## AuGdSTe (space group R-3m, No. 166)
rVV10 results
volume: 27.9 Å³ per atom

## MoCaSbO6 (space group C2/c, No. 15)
r2SCAN+U shifted to the HSE06 gap results
refractive index at long wavelengths: 2.09
electronic permittivity: 4.36
refractive index at 589 nm: 2.21
birefringence at long wavelengths: 0.204
birefringence at 589 nm: 0.302
onset of direct absorption at 1 per μm: 2.41 eV